Crystal & Space group & Theory & Result \\
\hline
ScAlC & Cmcm & r²SCAN & cell volume V 170.3 Å³; number of atoms in the cell 12 \\
InSbTe$_2$ & C2/m & DFT-LDA & unit cell volume (8 atoms) 241.7 Å³ \\